Calculated properties

Calculations on chalcopyrite MgSiAs2 in I-42d with diffusion Monte Carlo on cohesion (with LDA's fixed nodes, against r²SCAN) yield a DMC correction to the cohesive energy of -0.03 eV per atom.
Calculations on Si2N3H in Cmc21 with diffusion Monte Carlo on cohesion (with LDA's fixed nodes, against r²SCAN) yield a DMC correction to the cohesive energy of 0.05 eV per atom.
Calculations on Sr2SeCl2 in P-3m1 with diffusion Monte Carlo on cohesion (with LDA's fixed nodes, against r²SCAN) yield a DMC correction to the cohesive energy of 0.04 eV per atom.
With diffusion Monte Carlo on cohesion (with LDA's fixed nodes, against r²SCAN), we obtain for CaAl2As2O7 in R32 a DMC correction to the cohesive energy of -0.04 eV per atom.
Calculations on Na2BaMgI6 in P21 with diffusion Monte Carlo on cohesion (with LDA's fixed nodes, against r²SCAN) yield a DMC correction to the cohesive energy of 0.06 eV per atom.
With diffusion Monte Carlo on cohesion (with LDA's fixed nodes, against r²SCAN), we obtain for SiO2 in Cm a DMC correction to the cohesive energy of 0.04 eV per atom.